Computed values

compound & space group & method & result \\
\hline
ordered Ga$_{0.875}$Al$_{0.125}$ & Fm-3m, no. 225 & r2SCAN & interband part of Im ε(ω) at a photon energy of 3 eV 3.7; interband part of Im ε(ω) at a photon energy of 5 eV 0.75 \\
Hf$_{2}$VAl$_{3}$ intermetallic & P6$_{3}$/mmc, no. 194 & r2SCAN & interband part of Im ε(ω) at a photon energy of 0.5 eV 30; interband part of Im ε(ω) at a photon energy of 0.75 eV 37; interband part of Im ε(ω) at a photon energy of 1 eV 40; interband part of Im ε(ω) at a photon energy of 1.25 eV 41; interband part of Im ε(ω) at a photon energy of 1.5 eV 36; interband part of Im ε(ω) at a photon energy of 2 eV 22 \\
strontium palladium arsenide SrPd$_{4}$As$_{2}$ & Cmmm, no. 65 & r2SCAN & interband part of Im ε(ω) at a photon energy of 0.5 eV 42; interband part of Im ε(ω) at a photon energy of 0.75 eV 38; interband part of Im ε(ω) at a photon energy of 1 eV 30; interband part of Im ε(ω) at a photon energy of 1.25 eV 18; interband part of Im ε(ω) at a photon energy of 1.5 eV 14; interband part of Im ε(ω) at a photon energy of 2 eV 12 \\
Nb$_{2}$Pd$_{9}$Cu intermetallic & P4/mmm, no. 123 & r2SCAN & interband part of Im ε(ω) at a photon energy of 0.5 eV 19; interband part of Im ε(ω) at a photon energy of 0.75 eV 32; interband part of Im ε(ω) at a photon energy of 1 eV 43; interband part of Im ε(ω) at a photon energy of 1.25 eV 42; interband part of Im ε(ω) at a photon energy of 1.5 eV 52; interband part of Im ε(ω) at a photon energy of 2 eV 42 \\
TiVMo4 & P4/mmm & r2SCAN & interband part of Im ε(ω) at a photon energy of 3 eV 21; interband part of Im ε(ω) at a photon energy of 5 eV 17 \\
SrPdZn$_{2}$ intermetallic & Cmcm, no. 63 & r2SCAN & interband part of Im ε(ω) at a photon energy of 3 eV 6.7; interband part of Im ε(ω) at a photon energy of 5 eV 2.8 \\
Cu$_{3}$AsO$_{4}$ & I-42m, no. 121 & r2SCAN & interband part of Im ε(ω) at a photon energy of 3 eV 1.6; interband part of Im ε(ω) at a photon energy of 5 eV 2.3 \\
palladium rhodium telluride PdRh$_{2}$Te$_{6}$ & P-31m, no. 162 & r²SCAN+rVV10 & interband part of Im ε(ω) at a photon energy of 3 eV 12; interband part of Im ε(ω) at a photon energy of 5 eV 4.4 \\
La$_{2}$Pd$_{5}$Zn$_{3}$ intermetallic & Ibam, no. 72 & r2SCAN & interband part of Im ε(ω) at a photon energy of 3 eV 13; interband part of Im ε(ω) at a photon energy of 5 eV 6.6 \\
FePd$_{2}$Zn intermetallic & P4/mmm, no. 123 & r2SCAN & interband part of Im ε(ω) at a photon energy of 0.5 eV 34; interband part of Im ε(ω) at a photon energy of 0.75 eV 26; interband part of Im ε(ω) at a photon energy of 1 eV 24; interband part of Im ε(ω) at a photon energy of 1.25 eV 24; interband part of Im ε(ω) at a photon energy of 1.5 eV 23; interband part of Im ε(ω) at a photon energy of 2 eV 16 \\
Ca$_{3}$Ru$_{2}$Zn$_{9}$ intermetallic & Immm, no. 71 & r2SCAN & interband part of Im ε(ω) at a photon energy of 0.5 eV 88; interband part of Im ε(ω) at a photon energy of 0.75 eV 64; interband part of Im ε(ω) at a photon energy of 1 eV 45; interband part of Im ε(ω) at a photon energy of 1.25 eV 33; interband part of Im ε(ω) at a photon energy of 1.5 eV 23; interband part of Im ε(ω) at a photon energy of 2 eV 17 \\
scandium platinum germanide ScPtGe & P-62m, no. 189 & r2SCAN & interband part of Im ε(ω) at a photon energy of 3 eV 21; interband part of Im ε(ω) at a photon energy of 5 eV 8.6 \\